Computed values

Within LDA+SOC, cubic AlTe (aluminum telluride) (#225) (+1.5% strain along [001], no Poisson relaxation) is found to have an electronic DOS in a window of about ±0.2 eV centered on the Fermi energy of 0.457 states/eV per atom and a ⟨vF⟩ of 9.510 10⁵ m/s.
tetragonal Br5Hg6Se4Tl (#87) was studied in r²SCAN+rVV10, where its selenium 4p band centre (filled states only, valence band top at zero) equals -2.42 eV, its Br 4p PDOS per atom integrated over occupied states equals 5.6 and its bromine 4p band centre (filled states only, valence band top at zero) equals -1.32 eV.